Q: What does DFT-r2SCAN give for Al3Ti3C5 in P6_3/mmc?
A: The unit cell volume is 234.1 Å³ and the number of formula units Z is 2.

Q: What does DFT-r2SCAN give for FeLa3Sr in Pm-3m?
A: The unit cell volume is 183.6 Å³, the number of atoms in the cell is 5 and the volume per atom is 36.73 Å³.

Task: estimate the DFT-PBEsol result for Ba2Ti2PN3 in Imma.
Answer: unit cell volume 561.8 Å³, number of formula units Z 4 and volume per atom 17.56 Å³

Task: estimate the DFT-r2SCAN result for TaAl2O5 in P2_1/c.
Answer: unit cell volume (Z = 4) 316.5 Å³